Simulation summary

NaErO2 (R-3m) | GGA-PBEsol | cell volume (hexagonal axes, 12 atoms) 161.4 Å³ | volume per atom 13.45 Å³
Mn2CoCuGe2 (P-6m2) | GGA-PBEsol | volume of the unit cell (6 atoms) 73.10 Å³ | volume per atom 12.18 Å³
C8H13NO7 (P-1) | r²SCAN+rVV10 | unit-cell volume (Z = 2) 476.2 Å³ | volume per atom 8.210 Å³
IrPdO4 (Cmmm) | MACE-MPA-0 (machine-learned potential) | unit cell volume (12 atoms) 135.3 Å³ | volume per atom 11.27 Å³
Zr4GaSi (I422) | BEEF-vdW | unit-cell volume 239.7 Å³ | number of formula units Z 2
SbB5N6 (Amm2) | PBE+D3(BJ) | cell volume V (Z = 2) 251.7 Å³
potassium diiodoaurate (C2/m) | r²SCAN | unit cell volume 343.5 Å³ | number of atoms in the cell 8
TiRuPd2Si5 (P3m1) | PET-OMat-S (machine-learned potential) | cell volume V 144.7 Å³ | number of formula units Z 1